Simulation summary

ordered Mg1.5Zn0.5SnO4 (space group R-3m); MACE-MPA-0 (machine-learned potential); formation energy: -2.2 eV/atom